DFT results

r2SCAN+rVV10 run on Ba2HfTe4 [C2/m] finished: total magnetization per formula unit = 0.00 μ_B
HSE03 run on Mg₃MnO₆Zn₂ [No. 156] (remark: not the ground state) finished: total magnetization per formula unit = 5.00 μ_B
r2SCAN run on AcBIn₂Ru₂ [No. 123] finished: total magnetization per formula unit = 0.00 μ_B
MS1 run on Al₄CoNi₂ [No. 123] finished: total magnetization per formula unit = 1.43 μ_B